Computed values

At the r2SCAN level, NbCuGa (P21/m) shows an electrons per atom (filled shells, Nb 4d) of 4.3, a band centre from the Fermi level (filled shells, Nb 4d) of -2.01 eV, an electrons per atom (filled shells, Cu 3d) of 9.7, a band centre from the Fermi level (filled shells, Cu 3d) of -3.28 eV, an electrons per atom (filled shells, Ga 4s) of 1.1 and a band centre from the Fermi level (filled shells, Ga 4s) of -7.10 eV.

At the r2SCAN+rVV10 level, La4P3S (Cmmm) shows an electrons per atom (filled shells, La 5d) of 1.9, an electrons per atom (filled shells, La 4f) of 0.2, a band centre from the Fermi level (filled shells, La 4f) of -2.22 eV, an electrons per atom (filled shells, P 3p) of 3.8, a band centre from the Fermi level (filled shells, P 3p) of -2.35 eV and an electrons per atom (filled shells, S 3p) of 4.6.

According to r2SCAN, Zr₂CoAs (Amm2) has an electrons per atom (filled shells, Zr 4d) of 3.1, a band centre from the Fermi level (filled shells, Zr 4d) of -2.33 eV, an electrons per atom (filled shells, Co 3d) of 7.7, a band centre from the Fermi level (filled shells, Co 3d) of -2.40 eV, an electrons per atom (filled shells, As 4s) of 1.5 and a band centre from the Fermi level (filled shells, As 4s) of -12.27 eV.

According to r2SCAN, La₃Y₇ (C2/m) has an electrons per atom (filled shells, La 5d) of 2.5, a band centre from the Fermi level (filled shells, La 5d) of -0.98 eV, an electrons per atom (filled shells, La 4f) of 0.1, a band centre from the Fermi level (filled shells, La 4f) of -0.51 eV, an electrons per atom (filled shells, Y 4d) of 1.9 and a band centre from the Fermi level (filled shells, Y 4d) of -0.87 eV.

At the r2SCAN level, Fr2UTe3O12 (R-3m) shows an electrons per atom (filled shells, U 6d) of 1.6, a band centre from the Fermi level (filled shells, U 6d) of -5.48 eV, an electrons per atom (filled shells, U 5f) of 2.6, a band centre from the Fermi level (filled shells, U 5f) of -2.33 eV, an electrons per atom (filled shells, Te 5s) of 0.8 and a band centre from the Fermi level (filled shells, Te 5s) of -11.11 eV.

At the r2SCAN level, Sc₃Ru₂Ag (P4/mmm) shows an electrons per atom (filled shells, Sc 3d) of 1.8, a band centre from the Fermi level (filled shells, Sc 3d) of -1.97 eV, an electrons per atom (filled shells, Ru 4d) of 7.6, a band centre from the Fermi level (filled shells, Ru 4d) of -2.02 eV, an electrons per atom (filled shells, Ag 4d) of 9.8 and a band centre from the Fermi level (filled shells, Ag 4d) of -5.40 eV.

At the r2SCAN level, MoMnSb (F-43m) shows an electrons per atom (filled shells, Sb 5p) of 3.5 and a band centre from the Fermi level (filled shells, Sb 5p) of -4.28 eV.

At the r2SCAN level, La3Rh2Cu4 (C2/m) shows an electrons per atom (filled shells, Cu 3d) of 9.7 and a band centre from the Fermi level (filled shells, Cu 3d) of -3.07 eV.

At the r2SCAN level, La2Pd4AlGe3 (P-4m2) shows an electrons per atom (filled shells, La 5d) of 2.1, a band centre from the Fermi level (filled shells, La 5d) of -2.39 eV, an electrons per atom (filled shells, La 4f) of 0.2, a band centre from the Fermi level (filled shells, La 4f) of -1.98 eV, an electrons per atom (filled shells, Pd 4d) of 9.2 and a band centre from the Fermi level (filled shells, Pd 4d) of -3.62 eV.

According to r2SCAN+rVV10, C₈H₁₂MnN₁₀O₂ (Cc) has an electrons per atom (filled shells, Mn 3d) of 5.2, a band centre from the valence band top (filled shells, Mn 3d) of -1.88 eV, an electrons per atom (filled shells, C 2p) of 2.4, a band centre from the valence band top (filled shells, C 2p) of -5.91 eV, an electrons per atom (filled shells, O 2p) of 4.7 and a band centre from the valence band top (filled shells, O 2p) of -4.92 eV.

At the r2SCAN level, TaPd₁₄Cu (P4/mmm) shows an electrons per atom (filled shells, Ta 5d) of 3.5, a band centre from the Fermi level (filled shells, Ta 5d) of -3.58 eV, an electrons per atom (filled shells, Pd 4d) of 9.3, a band centre from the Fermi level (filled shells, Pd 4d) of -2.67 eV, an electrons per atom (filled shells, Cu 3d) of 9.8 and a band centre from the Fermi level (filled shells, Cu 3d) of -2.05 eV.

At the r2SCAN+rVV10 level, CAs2O5 (P1) shows an electrons per atom (filled shells, C 2p) of 1.4, a band centre from the valence band top (filled shells, C 2p) of -6.56 eV, an electrons per atom (filled shells, As 4s) of 1.5, a band centre from the valence band top (filled shells, As 4s) of -7.08 eV, an electrons per atom (filled shells, As 4p) of 1.7 and a band centre from the valence band top (filled shells, As 4p) of -4.15 eV.

According to r2SCAN, La2Ru2B2C (C2/m) has an electrons per atom (filled shells, La 5d) of 2.0, a band centre from the Fermi level (filled shells, La 5d) of -2.53 eV, an electrons per atom (filled shells, La 4f) of 0.2, a band centre from the Fermi level (filled shells, La 4f) of -1.96 eV, an electrons per atom (filled shells, Ru 4d) of 7.1 and a band centre from the Fermi level (filled shells, Ru 4d) of -3.27 eV.

According to r2SCAN+rVV10, K₂AgIrCl₆ (R-3) has an electrons per atom (filled shells, Cl 3p) of 5.5 and a band centre from the valence band top (filled shells, Cl 3p) of -3.16 eV.

According to r2SCAN, Ni₃VTe₂Se₂ (Cmm2) has an electrons per atom (filled shells, Ni 3d) of 8.8, a band centre from the Fermi level (filled shells, Ni 3d) of -1.81 eV, an electrons per atom (filled shells, V 3d) of 4.0, a band centre from the Fermi level (filled shells, V 3d) of -2.03 eV, an electrons per atom (filled shells, Te 5s) of 1.8 and a band centre from the Fermi level (filled shells, Te 5s) of -11.72 eV.

According to r2SCAN+rVV10, CsRb₂GaAs₂ (Ibam) has an electrons per atom (filled shells, Cs 5p) of 5.9, a band centre from the valence band top (filled shells, Cs 5p) of -9.96 eV, an electrons per atom (filled shells, Rb 4p) of 6.0, a band centre from the valence band top (filled shells, Rb 4p) of -12.16 eV, an electrons per atom (filled shells, Ga 4s) of 1.1 and a band centre from the valence band top (filled shells, Ga 4s) of -6.07 eV.

At the r2SCAN+rVV10 level, C₁₂H₈CdN₁₀S₂ (Aea2) shows an electrons per atom (filled shells, Cd 4d) of 10, a band centre from the valence band top (filled shells, Cd 4d) of -6.87 eV, an electrons per atom (filled shells, C 2p) of 2.4, a band centre from the valence band top (filled shells, C 2p) of -5.38 eV, an electrons per atom (filled shells, N 2p) of 3.4 and a band centre from the valence band top (filled shells, N 2p) of -4.47 eV.

According to r2SCAN, MgHfCo4 (F-43m) has an electrons per atom (filled shells, Hf 5d) of 3.4, a band centre from the Fermi level (filled shells, Hf 5d) of -2.70 eV, an electrons per atom (filled shells, Co 3d) of 7.8 and a band centre from the Fermi level (filled shells, Co 3d) of -2.65 eV.

At the r2SCAN+rVV10 level, KCaZnBr₅ (C2/c) shows an electrons per atom (filled shells, K 3p) of 6.0, a band centre from the valence band top (filled shells, K 3p) of -11.82 eV, an electrons per atom (filled shells, Zn 3d) of 10, a band centre from the valence band top (filled shells, Zn 3d) of -5.31 eV, an electrons per atom (filled shells, Br 4p) of 5.7 and a band centre from the valence band top (filled shells, Br 4p) of -1.15 eV.

According to r2SCAN+rVV10, CaZn₃Sb₃ (P6₃/m) has an electrons per atom (filled shells, Zn 3d) of 10, a band centre from the Fermi level (filled shells, Zn 3d) of -7.36 eV, an electrons per atom (filled shells, Sb 5s) of 1.8, a band centre from the Fermi level (filled shells, Sb 5s) of -9.17 eV, an electrons per atom (filled shells, Sb 5p) of 4.4 and a band centre from the Fermi level (filled shells, Sb 5p) of -2.31 eV.

At the r2SCAN level, La2CuAgAs2O2 (P-4m2) shows an electrons per atom (filled shells, O 2p) of 4.7 and a band centre from the Fermi level (filled shells, O 2p) of -3.57 eV.

According to r2SCAN, CaPd₆Ga₁₂ (R-3m) has an electrons per atom (filled shells, Pd 4d) of 9.2, a band centre from the Fermi level (filled shells, Pd 4d) of -3.87 eV, an electrons per atom (filled shells, Ga 4s) of 1.1, a band centre from the Fermi level (filled shells, Ga 4s) of -6.61 eV, an electrons per atom (filled shells, Ga 4p) of 2.1 and a band centre from the Fermi level (filled shells, Ga 4p) of -3.78 eV.

At the r2SCAN level, SrLa₂MgRu (P4/mmm) shows an electrons per atom (filled shells, La 5d) of 2.4, a band centre from the Fermi level (filled shells, La 5d) of -1.58 eV, an electrons per atom (filled shells, La 4f) of 0.2, a band centre from the Fermi level (filled shells, La 4f) of -1.41 eV, an electrons per atom (filled shells, Ru 4d) of 7.5 and a band centre from the Fermi level (filled shells, Ru 4d) of -2.14 eV.

According to r2SCAN, Ta₂C (Pnnm) has an electrons per atom (filled shells, Ta 5d) of 3.9, a band centre from the Fermi level (filled shells, Ta 5d) of -2.91 eV, an electrons per atom (filled shells, C 2p) of 3.3 and a band centre from the Fermi level (filled shells, C 2p) of -4.60 eV.

According to r2SCAN+rVV10, USe₂Br₂ (C2/m) has an electrons per atom (filled shells, U 6d) of 2.3, an electrons per atom (filled shells, U 5f) of 2.9, a band centre from the valence band top (filled shells, U 5f) of -0.49 eV, an electrons per atom (filled shells, Se 4p) of 4.1, a band centre from the valence band top (filled shells, Se 4p) of -2.55 eV and an electrons per atom (filled shells, Br 4p) of 5.2.

At the r2SCAN+rVV10 level, SnHBr₃ (P2₁/c) shows an electrons per atom (filled shells, Sn 5s) of 1.9, a band centre from the valence band top (filled shells, Sn 5s) of -4.78 eV, an electrons per atom (filled shells, Sn 5p) of 1.5, an electrons per atom (filled shells, H 1s) of 0.5, a band centre from the valence band top (filled shells, H 1s) of -5.50 eV and an electrons per atom (filled shells, Br 4p) of 5.3.

According to r2SCAN, Sc₂NH₂ (P-3m1) has an electrons per atom (filled shells, Sc 3d) of 1.7, a band centre from the Fermi level (filled shells, Sc 3d) of -3.28 eV, an electrons per atom (filled shells, N 2p) of 4.2, a band centre from the Fermi level (filled shells, N 2p) of -3.78 eV, an electrons per atom (filled shells, H 1s) of 1.3 and a band centre from the Fermi level (filled shells, H 1s) of -5.40 eV.

According to r2SCAN, CaPt₄Sn₂ (P4₂/mnm) has an electrons per atom (filled shells, Pt 5d) of 9.1, a band centre from the Fermi level (filled shells, Pt 5d) of -3.43 eV, an electrons per atom (filled shells, Sn 5s) of 1.5, a band centre from the Fermi level (filled shells, Sn 5s) of -8.48 eV, an electrons per atom (filled shells, Sn 5p) of 2.9 and a band centre from the Fermi level (filled shells, Sn 5p) of -4.16 eV.

According to r2SCAN, NiRh2S4 (Imma) has an electrons per atom (filled shells, Ni 3d) of 8.6, a band centre from the Fermi level (filled shells, Ni 3d) of -2.58 eV, an electrons per atom (filled shells, Rh 4d) of 7.9, a band centre from the Fermi level (filled shells, Rh 4d) of -2.99 eV, an electrons per atom (filled shells, S 3p) of 4.4 and a band centre from the Fermi level (filled shells, S 3p) of -4.58 eV.

At the r2SCAN level, Zr3Rh5 (Cmmm) shows an electrons per atom (filled shells, Zr 4d) of 2.8, a band centre from the Fermi level (filled shells, Zr 4d) of -3.03 eV, an electrons per atom (filled shells, Rh 4d) of 8.3 and a band centre from the Fermi level (filled shells, Rh 4d) of -2.75 eV.

At the r2SCAN+rVV10 level, C₃H₁₈N₉O₈Ta (Pc) shows an electrons per atom (filled shells, Ta 5d) of 2.2, a band centre from the valence band top (filled shells, Ta 5d) of -3.64 eV, an electrons per atom (filled shells, C 2p) of 1.8, a band centre from the valence band top (filled shells, C 2p) of -6.75 eV, an electrons per atom (filled shells, O 2p) of 4.4 and a band centre from the valence band top (filled shells, O 2p) of -3.27 eV.

According to r2SCAN, BaPd2Sn (Pmmn) has an electrons per atom (filled shells, Sn 5p) of 3.1 and a band centre from the Fermi level (filled shells, Sn 5p) of -2.75 eV.